First-principles data

Calculations on Cu3Au-type PdCu3 with GGA-PBE yield a conventional cell volume (Z = 1) of 51.48 Å³.
Calculations on Rb2InLaS4 (#10) with r²SCAN yield a cell volume of 226.1 Å³ and a number of atoms in the cell of 8.
Calculations on titanium monoboride (TiB) (#62) with DFT-LDA yield a cell volume V (Z = 4) of 81.32 Å³.
With r2SCANh, we obtain for CaBiTaO5 (#14) a cell volume of 430.1 Å³ and a number of atoms in the cell of 32.